formula & space group & method & result \\
\hline
cubic trisodium bismuthide & - & DFT-PBEsol & volume of the unit cell (16 atoms) 439.3 Å³; volume per atom 27.46 Å³ \\
TiSn$_2$Si$_3$O$_{12}$ & P2 & DFT-PBEsol & volume of the unit cell 271.9 Å³; number of atoms in the cell 18 \\
ordered Ga$_{0.5}$Al$_{0.5}$Sb & P2$_1$/m & PET-OMAD-S (machine-learned potential) & volume of the unit cell (8 atoms) 233.5 Å³ \\
Nd$_8$PaO$_4$(AsO$_4$)$_7$ & P1 & DFT (r2SCAN) & volume of the unit cell 647.0 Å³; number of formula units Z 1 \\